Simulation summary

compound; space group; functional; result
Ca2LaScSe4; P2/m, no. 10; r2SCAN+rVV10; elastic constant (C46) 20.8 GPa
La2Pd2Ag3; C2/m, no. 12; r2SCAN meta-GGA; elastic constant (C46) 5.2 GPa
MnV3O8; Cm, no. 8; r2SCAN+U; "elastic constant (C11) 243 GPa; elastic constant (C12) 101 GPa; elastic constant (C13) 99.1 GPa; elastic constant (C22) 326 GPa; elastic constant (C23) 73.2 GPa; elastic constant (C33) 211 GPa"
Hf2IrGe; P21/m, no. 11; r2SCAN meta-GGA; "elastic constant (C11) 282 GPa; elastic constant (C12) 126 GPa; elastic constant (C13) 106 GPa; elastic constant (C22) 225 GPa; elastic constant (C23) 138 GPa; elastic constant (C33) 179 GPa"